crystal	space group	method	slope of the VB edge energy vs. temperature at T = 300 K in a fixed cell [meV/K]	zero-point renormalization of the valence band maximum at fixed lattice parameters [meV]	phonon-induced shift of the valence band top at T = 300 K in a fixed cell [meV]
CdIn₂SiAs₄	I4̄2m	DFT (r2SCAN)	0.11	18	42